Calculated properties

According to r2SCAN with HSE06 band edges, interstitial H in MgPt3O6 in Cmmm (in equilibrium with the phases into which the crystal would decompose) has an E_f(q = +1, EF = E_VBM) of 0.65 eV and an E_f(q = 0, EF = E_VBM) of 1.85 eV.

According to DFT-r2SCAN, ScVO2(SeO3)2 in P21/c has a ΔE_hull of 0.0 meV per atom, an atomisation energy per atom of 4.99 eV per atom and a ρ of 3.89 g/cm3. Measurements on ScVO2(SeO3)2 (P21/c) find a density of 3.938 g/cm³ (α, calculated from X-ray cell).

According to r2SCAN+rVV10, Fm-3m HfO2(111) on P63mc ZnO(0001)B, fit 3 has an ideal work of separation of 2.68 J m⁻² and a minimum interfacial distance of 2.01 Å.

At the r2SCAN+rVV10 level, K5Sn2 in R-3m shows an E_f of -0.19 eV per atom.

According to r2SCAN with hybrid band edges, a-Ta2Ti2O9/GaN (remark: a learned potential made the glass; this method failed a lab check: barrier for electrons) has a conduction band offset (insulator relative to the semiconductor) of 0.936 eV.

At the DFT-HSE06 level, double perovskite MgLa2GeO6 (at 15 GPa) shows a cell parameter a of 5.376 Å, a cell length c of 12.97 Å, a ρ of 7.226 g/cm3, an average nearest-neighbor distance ⟨dNN⟩ of 1.975 Å, a shortest bond length from La to its first coordination sphere of 2.406 Å and a longest La–neighbour distance in the first coordination sphere of 2.406 Å.

According to DFT-r2SCAN, the Sb_Si defect (site 2 of 2) in MgBeSi2P4 in I-4 (site fraction 1/10) has a ΔE_sub of 2.01 eV.

At the a model fitted to full electron-phonon transport (PBEsol, on bands fitted to HSE06's, with spin-orbit coupling) level, HgCd2BeTe4 in I-42m shows a p-type PF_max (averaged over directions, model fitted to full electron-phonon matrix elements) of 15 μW/(cm K²).

According to DFT-r2SCAN, RbO3 (rubidium ozonide) in P2_1 has a hole effective mass along a direction 6° from [10−1] of 9.0 m0, a mh* along b of 12 m0 and a hole effective mass along a direction 19° from [101] of 28 m0.

At the DFT-r2SCAN level, Si0.51Ca0.22B0.14Al0.13O1.65 glass (remark: a learned potential made the glass) shows a low-frequency dielectric constant of 6.48.

At the DFT-r2SCAN level, the (21-30) surface of WAl5 in P6322 shows a γ_surf of 1.71 J m⁻².

At the DFT-r2SCAN level, MnPt2B in Cmcm shows an incompressibility of 188 GPa.

According to r2SCAN + spin-orbit coupling, C12H11Br2HgN3O2 in P-1 has a hole-band spin splitting of 0.00 meV, a k-linear spin-splitting coefficient of the valence band of 0.00 eV Å, a spin splitting of the conduction band of 0.00 meV and a spin-splitting coefficient α for conduction electrons of 0.00 eV Å.

At the r2SCAN+rVV10 with HSE06 band edges level, the V_C defect in C8H8Cu2N8 in P2_1/c (Wyckoff 4e, x = 0.44, y = 0.56, z = 0.8, equilibrated with the competing phases the compound would decompose into) shows an E_f(q = +2, EF = E_VBM) of 1.87 eV, an E_f(q = +1, EF = E_VBM) of 2.01 eV, an E_f(q = 0, EF = E_VBM) of 1.56 eV, an E_f(q = -1, EF = E_VBM) of 3.69 eV and an E_f(q = -2, EF = E_VBM) of 8.03 eV.

At the r2SCAN+rVV10 level, Sr2UP3 in C2/m shows an average Sr Bader charge of 1.43 e, an average U Bader charge of 1.86 e and an average P Bader charge of -1.57 e.

At the SevenNet-l3i5 (machine-learned potential) level, Rb5HBr3F in Cm shows a G_VRH of 6.72 GPa, a Young's modulus E in the Hill approximation of 17.13 GPa, a Voigt-Reuss-Hill Poisson ratio ν_VRH of 0.275, a polycrystalline longitudinal elastic wave velocity vl of 2.678 km s⁻¹, a transverse wave speed cT in a polycrystalline solid of 1.491 km s⁻¹ and a ΘD (elastic) of 147.3 K.